Computed values

HfMg₂Sc₃ (space group P4/mmm) / r²SCAN+SOC / cell volume 140.3 Å³ / number of atoms in the cell 6